First-principles data

Ti4N3 (I4/mmm), (100) surface, 4.2 Å film / PET-MAD-S 1.6 (machine-learned potential) / surface energy σ 1.9 J/m^2
(H3O)LiSO4 (Pna21), (100) surface / r²SCAN / surface energy σ 0.1 J/m^2
Ge4SeS3 (P-1), (001) slab / r²SCAN+rVV10 / surface energy σ 0.2 J/m^2
Ti3TaMo8 (Immm), (001) slab, 4.8 Å thick layer / EAM (force field) / surface energy σ 2.5 J/m^2
Rb2LiAs (Cmcm), (010) slab, 16.4 Å thick layer / GGA-PBEsol / surface energy σ 0.5 J/m^2
In5Bi3 (I4/mcm), (114) slab / RPBE / surface energy σ 0.2 J/m^2
MgZn3S4 (P-43m), (100) surface / r²SCAN+rVV10 / surface energy σ 0.9 J/m^2
BeGeAs2 (I-42d), (100) slab / r²SCAN+rVV10 / surface energy σ 1.1 J/m^2
LiBaYTe3 (Cmcm), (001) slab / r²SCAN / surface energy σ 0.4 J/m^2
ZnScRhO4 (Imma), (001) slab, terminated by a half layer of Rh2O4, with Zn beneath / r²SCAN / surface energy σ 2.2 J/m^2
YMoN3 (P21/m), (010) slab, 7.3 Å thick layer / r²SCAN / surface energy σ 1.2 J/m^2
Co3CuAl2 (P4mm), (110) surface, 3.9 Å film / r²SCAN+rVV10 (remark: doubtful: it includes the strain energy of another functional's geometry) / surface energy σ 1.9 J/m^2